DFT results

With r2SCAN+rVV10, we obtain for CaLa₂SnO [P4/mmm] a states at Fermi level with spin-orbit coupling of 0.74 per eV per atom.
Calculations on Ba₆GaI₅ [C2/m] with r2SCAN+rVV10 yield a states at Fermi level with spin-orbit coupling of 0.42 per eV per atom.
Calculations on LaAu₅In [P4/nmm] with r2SCAN meta-GGA yield a states at Fermi level with spin-orbit coupling of 0.45 per eV per atom.
With r2SCAN+U, we obtain for CrPaSb2O8 [Cmmm] a states at Fermi level with spin-orbit coupling of 0.09 per eV per atom.
Calculations on ScZr₂TaC₄ [P2/m] with r2SCAN meta-GGA yield a states at Fermi level with spin-orbit coupling of 0.14 per eV per atom and a cohesive energy with spin-orbit coupling of 7.53 eV/atom.
With r2SCAN meta-GGA, we obtain for AgIn4SnS8 [R3m] a states at Fermi level with spin-orbit coupling of 0.19 per eV per atom.
With r2SCAN meta-GGA, we obtain for MgAu3In [Cm] a states at Fermi level with spin-orbit coupling of 0.23 per eV per atom.
Calculations on HfVTe₄ [P2/m] with r2SCAN+rVV10 yield a states at Fermi level with spin-orbit coupling of 0.36 per eV per atom.
Calculations on Sb₃As [R3̄m] with r2SCAN+rVV10 yield a states at Fermi level with spin-orbit coupling of 0.34 per eV per atom.
With r2SCAN meta-GGA, we obtain for GdPt [Pnma] a states at Fermi level with spin-orbit coupling of 0.53 per eV per atom.
With r2SCAN+rVV10, we obtain for Li₄Ba₃Sb₄ [Immm] a states at Fermi level with spin-orbit coupling of 0.08 per eV per atom.
With r2SCAN+rVV10, we obtain for BaPdZnSb₂ [P4/nmm] a states at Fermi level with spin-orbit coupling of 0.27 per eV per atom.